DFT results

formula	space group	case	theory	remark	result
VPd5Cu2	P4/mmm	double counting: fixed, bands: pbesol, kelvin: 600	PBEsol+DMFT at 600 K with a fixed double counting	-	magnetic ions' share of the states at the poorer edge of the gap by DMFT, taken as 0 if there is no gap or a wide band sets it 0.00 %
CrTa17N9	Cm	j: 0.35, double counting: following, bands: pbesol, kelvin: 600	PBEsol+DMFT at 600 K with J = 0.35 eV	-	magnetic ions' share of the states at the poorer edge of the gap by DMFT, taken as 0 if there is no gap or a wide band sets it 0.00 %
NiS2	Pnnm	double counting: following, bands: r2scan, kelvin: 600	r2SCAN+DMFT at 600 K	-	magnetic ions' share of the states at the poorer edge of the gap by DMFT, taken as 0 if there is no gap or a wide band sets it 0.00 %
Co2Pd3Be4	I4/mmm	double counting: fixed, bands: r2scan, kelvin: 600	r2SCAN+DMFT at 600 K with a fixed double counting	-	magnetic ions' share of the states at the poorer edge of the gap by DMFT, taken as 0 if there is no gap or a wide band sets it 0.00 %
MnPdSb6	C2/m	-	r2SCAN+DMFT at 600 K with a fixed double counting	-	magnetic ions' share of the states at the poorer edge of the gap by DMFT, taken as 0 if there is no gap or a wide band sets it 0.00 %
β-VTeO4	P21/c	-	r2SCAN+DMFT at 600 K	-	magnetic ions' share of the states at the poorer edge of the gap by DMFT, taken as 0 if there is no gap or a wide band sets it 78 %
ordered Hf0.5Ti0.5Mn2	F-43m	double counting: fixed, bands: pbesol, kelvin: 600	PBEsol+DMFT at 600 K with a fixed double counting	-	magnetic ions' share of the states at the poorer edge of the gap by DMFT, taken as 0 if there is no gap or a wide band sets it 0.00 %
Nb5S2	I4/mmm	-	r2SCAN+DMFT at 600 K with a fixed double counting	-	magnetic ions' share of the states at the poorer edge of the gap by DMFT, taken as 0 if there is no gap or a wide band sets it 0.00 %
YCoRu	Imma	double counting: fixed, bands: r2scan, kelvin: 600	r2SCAN+DMFT at 600 K with a fixed double counting	-	magnetic ions' share of the states at the poorer edge of the gap by DMFT, taken as 0 if there is no gap or a wide band sets it 0.00 %
Ni18GaO38	R-3	double counting: following, bands: r2scan, kelvin: 600	r2SCAN+DMFT at 600 K	-	magnetic ions' share of the states at the poorer edge of the gap by DMFT, taken as 0 if there is no gap or a wide band sets it 0.00 %
cubic SrCrO3	-	-	r2SCAN+DMFT at 600 K	-	magnetic ions' share of the states at the poorer edge of the gap by DMFT, taken as 0 if there is no gap or a wide band sets it 0.00 %
D03 TaW3	-	-	r2SCAN+DMFT at 600 K with a fixed double counting	-	magnetic ions' share of the states at the poorer edge of the gap by DMFT, taken as 0 if there is no gap or a wide band sets it 0.00 %
TiV2O4	Fd-3m	double counting: fixed, bands: pbesol, kelvin: 600	PBEsol+DMFT at 600 K with a fixed double counting	-	magnetic ions' share of the states at the poorer edge of the gap by DMFT, taken as 0 if there is no gap or a wide band sets it 7 %
HfTa3Mn3Fe4Zn	P3m1	double counting: fixed, bands: pbesol, kelvin: 600	PBEsol+DMFT at 600 K with a fixed double counting	-	magnetic ions' share of the states at the poorer edge of the gap by DMFT, taken as 0 if there is no gap or a wide band sets it 0.00 %
CoRuS4	P2_1/c	double counting: fixed, bands: r2scan, kelvin: 600	r2SCAN+DMFT at 600 K with a fixed double counting	-	magnetic ions' share of the states at the poorer edge of the gap by DMFT, taken as 0 if there is no gap or a wide band sets it 0.00 %
zeta-Mn2N	Pbcn	-	PBEsol+DMFT at 600 K	-	magnetic ions' share of the states at the poorer edge of the gap by DMFT, taken as 0 if there is no gap or a wide band sets it 0.00 %; mean lasting moment of the Mn atoms by DMFT 3.70 μB
ErCrCoSi2	P4/mmm	-	PBEsol+DMFT at 600 K with a fixed double counting	4f levels left out	magnetic ions' share of the states at the poorer edge of the gap by DMFT, taken as 0 if there is no gap or a wide band sets it 0.00 %
Hf2Ti3Ga4	P2_1/c	-	PBEsol+DMFT at 600 K with a fixed double counting	-	magnetic ions' share of the states at the poorer edge of the gap by DMFT, taken as 0 if there is no gap or a wide band sets it 0.00 %
Zr2VBi	I4/mcm	double counting: fixed, bands: pbesol, kelvin: 600	PBEsol+DMFT at 600 K with a fixed double counting	-	magnetic ions' share of the states at the poorer edge of the gap by DMFT, taken as 0 if there is no gap or a wide band sets it 0.00 %
YMoO3	Pnma	u: 3.5, double counting: following, bands: r2scan, kelvin: 600	r2SCAN+DMFT at 600 K with U = 3.5 eV	-	magnetic ions' share of the states at the poorer edge of the gap by DMFT, taken as 0 if there is no gap or a wide band sets it 79 %
NiPd2Cu	Fm-3m	j: 0.3, double counting: fixed, bands: pbesol, kelvin: 600	PBEsol+DMFT at 600 K with J = 0.3 eV and a fixed double counting	-	magnetic ions' share of the states at the poorer edge of the gap by DMFT, taken as 0 if there is no gap or a wide band sets it 0.00 %
Cu5Cr2O10	P-1	-	r2SCAN+DMFT at 600 K	-	magnetic ions' share of the states at the poorer edge of the gap by DMFT, taken as 0 if there is no gap or a wide band sets it 0.00 %
MgMo2O4	Fd-3m	u: 4.3, double counting: following, bands: r2scan, kelvin: 600	r2SCAN+DMFT at 600 K with U = 4.3 eV	-	magnetic ions' share of the states at the poorer edge of the gap by DMFT, taken as 0 if there is no gap or a wide band sets it 83 %
MnO3	Pm-3m	j: 1.1, double counting: fixed, bands: pbesol, kelvin: 600	PBEsol+DMFT at 600 K with J = 1.1 eV and a fixed double counting	-	magnetic ions' share of the states at the poorer edge of the gap by DMFT, taken as 0 if there is no gap or a wide band sets it 0.00 %